First-principles data

1. KH2F3 [Immm]: r²SCAN density 1.82 g/cm³, energy above competing phases 35 meV/atom, cohesive energy 3.53 eV/atom [observed: KH2F3 (phase not stated): density 2.06 g/cm³]
2. WS2 grown at 1100 °C (anion share 1) with Nb at a doping level of 10^20.7 cm⁻³: r2SCAN (remark: an upper limit) log10 of the compensating charge per cm³ 12
3. LiYSe2 [R-3m]: PET-OMAD-S (machine-learned potential) (remark: without LO-TO splitting) top optical phonon 277 cm⁻¹
4. half-Heusler LiAlGe: r²SCAN energy of formation -0.4 eV per atom
5. Li3PdPt2 [P-3m1, No. 164]: r²SCAN phonon-limited resistivity at 300 K along the best direction 3.21 μΩ cm, ratio of the highest to the lowest resistivity by direction 4.08, phonon-limited resistivity at 77 K by Ziman's formula in r2SCAN 0.71 μΩ cm, rise of the phonon-limited resistivity with temperature at 300 K in r2SCAN 0.363 % per K, Drude lifetime of the electrons at 300 K in r2SCAN 26.3 fs, plasma energy in r2SCAN 6.58 eV
6. LiBaN [P6_3/mmc, No. 194]: PBE computed band gap 0.6 eV
7. Al2CrO6 [R3m], temperature: 300: Boltzmann equation in PET-OMat, on a structure that the potential relaxed and DFT didn't share of the lattice thermal conductivity that is tunnelling between modes at 300 K by the Boltzmann equation in a learned potential 6 %, share of the heat-carrying phonons' scattering that is by four-phonon collisions at 300 K by the Boltzmann equation in a learned potential 5 %, free path beyond which half of the heat is carried at 300 K by the Boltzmann equation in a learned potential 46.5 nm
8. tetragonal BaNi2As2 [I4/mmm], (103) surface, no spin: PBE surface energy 0.5 J/m²
9. TlIBr [I4/mmm, No. 139]: r2SCAN+rVV10 computed band gap 1.8 eV
10. AlVO4 [Cmcm]: r²SCAN density 3.65 g/cm³, energy above competing phases 21 meV/atom, cohesive energy 6.11 eV/atom
11. HfMoN [P3m1, No. 156]: PET-OMat-S (machine-learned potential) elastic constant C44 82.77 GPa, Poisson's ratio (Hill average) 0.297, longitudinal speed of sound in a polycrystal 5.511 km/s, transverse speed of sound in a polycrystal 2.959 km/s, elastic Debye temperature 410.3 K
12. KNd2NbO6 [C2/m, No. 12]: HSE06 (remark: 4f moments left out) net moment 0.0 μB per atom
13. cubic Laves phase CaRh2: r2SCAN+rVV10 density 7.83 g/cm³, cohesive energy 5.04 eV/atom, states at Fermi level 1.124 per eV per atom
14. Ba3CdAl2Si3 [P-62m, No. 189]: r²SCAN computed band gap 0.0 eV
15. Al2SeS [R3m, No. 160]: rev-vdW-DF2 lowest optical phonon at the zone centre (negative if imaginary) 75.28 cm⁻¹, mean lattice thermal conductivity at 300 K 20.65 W/(m K), lattice thermal conductivity across the c axis at 300 K 29.86 W/(m K), lattice thermal conductivity along the c axis at 300 K 2.240 W/(m K), mean lattice thermal conductivity at 300 K with a single isotope of each element 21.88 W/(m K)
16. K3As [P6_3/mmc, No. 194]: vdW-DF3-opt2 density 2.19 g/cm³, energy above competing phases -83 meV/atom [observed: density 2.14 g/cm³ (hexagonal, calculated from crystal structure)]